Computed values

Q: What does AMSET without the carriers' screening of phonons (r2SCAN's bands fitted to HSE06's, with spin-orbit coupling) give for cubic TiFeIrAl (F-43m, cubic) (temperature: 300, bands: hse06, carriers: electrons, doping: 19)?
A: The AMSET thermopower at n = 10¹⁹ cm⁻³ and T = 300 K is -372 μV/K, the n-type PF_max at room temperature calculated with AMSET is 111.3 μW/(cm K²), the n-type PF_max at room temperature (AMSET, best axis) is 111.3 μW/(cm K²), the AMSET peak σS² along the most favourable axis divided by σS² along the least favourable axis at equal n-type doping and 300 K is 1.0 and the ZT at optimal n-type doping (T = 300 K, assumed κ<sub>L</sub>) is 0.93.